Calculated properties

1. Ta2Mn3Ge in P63/mmc: r2SCAN meta-GGA convex hull distance ΔE_hull 0.0 meV/atom, E_coh 5.14 eV atom⁻¹, density of states at the Fermi level 0.75 per eV per atom, bare Sommerfeld coefficient 10.68 mJ/(mol K²), density 11.9 g/cm^3, DFT+SOC formation energy -0.226 eV atom⁻¹
2. amorphous Si54Mg40B6 oxide: r2SCAN+rVV10 (remark: a learned potential made the glass) phonon entropy Sph (T = 300 K) 1.78 k_B per atom, zero-point energy (ZPE) 95.6 meV/atom